1. InGaAl₂S₆ (No. 146): PBE volume of the conventional unit cell (hexagonal axes) 571.8 Å³, number of atoms in the cell 30
2. In2AlAs3 (Imm2): PBEsol volume of the conventional unit cell 314.2 Å³, number of formula units Z 2
3. AlTh2SiN5 (Ima2): r2SCAN volume of the conventional unit cell 450.4 Å³, number of atoms in the cell 36, volume per atom 12.51 Å³
4. KBaBiTeO₆ (No. 129): HSE06 volume of the conventional unit cell (Z = 2) 303.4 Å³, volume per atom 15.17 Å³
5. SrGeH (No. 63): PBEsol volume of the conventional unit cell 233.5 Å³, number of formula units Z 4
6. NaCrTi₃O₈ (No. 8): r2SCAN+U volume of the conventional unit cell 288.3 Å³, number of formula units Z 2, volume per atom 11.09 Å³
7. TaNb₅AsSb₅ (No. 44): PBEsol volume of the conventional unit cell 483.2 Å³, number of atoms in the cell 24
8. MgIr4 (I4/m): PET-MAD-S 1.6 (machine-learned potential) volume of the conventional unit cell (10 atoms) 143.6 Å³
9. BaYbCo₄O₇ (No. 9): r2SCAN+U volume of the conventional unit cell (Z = 4) 698.4 Å³
10. HfCuSi (No. 139): r2SCAN volume of the conventional unit cell 181.1 Å³, number of atoms in the cell 12, volume per atom 15.09 Å³
11. Nb₂CN (No. 74): PBE volume of the conventional unit cell 353.7 Å³, number of formula units Z 8, volume per atom 11.05 Å³
12. CaMgZn2In (I-4m2): r2SCAN volume of the conventional unit cell (10 atoms) 220.9 Å³, volume per atom 22.09 Å³
13. MgPb₂SnS₄ (No. 10): PET-OMat-S (machine-learned potential) volume of the conventional unit cell 194.1 Å³, number of formula units Z 1, volume per atom 24.26 Å³
14. Co₂ZnGe₂ (No. 164): vdW-DF-cx volume of the conventional unit cell 66.06 Å³, number of atoms in the cell 5, volume per atom 13.21 Å³
15. In₃AlN₃Sb (No. 8): PET-MAD-S 1.6 (machine-learned potential) volume of the conventional unit cell 283.9 Å³, number of formula units Z 2
16. TaNbWMo (No. 99): MACE-MPA-0 (machine-learned potential) volume of the conventional unit cell 68.02 Å³, number of atoms in the cell 4
17. FeGa (No. 221): r2SCAN volume of the conventional unit cell (Z = 1) 25.34 Å³
18. AlGa4NP4 (Cm): PET-MAD-S 1.6 (machine-learned potential) volume of the conventional unit cell 363.0 Å³, number of atoms in the cell 20
19. CuB₃S₄ (No. 11): PBE volume of the conventional unit cell (Z = 2) 239.0 Å³
20. PdPtGe₂ (No. 31): MACE-MPA-0 (machine-learned potential) volume of the conventional unit cell 133.1 Å³, number of formula units Z 2
21. ZrSi3CGe3 (Pmm2): PET-OMAD-S (machine-learned potential) volume of the conventional unit cell (Z = 1) 155.5 Å³
22. Ta₃NbO₁₀ (No. 6): MACE-MPA-0 (machine-learned potential) volume of the conventional unit cell 244.5 Å³, number of formula units Z 1, volume per atom 17.46 Å³
23. KCd2P3O10 (P21/m): r2SCAN volume of the conventional unit cell 418.9 Å³, number of atoms in the cell 32
24. HfTeH₂ (No. 31): HSE06 volume of the conventional unit cell (Z = 2) 109.6 Å³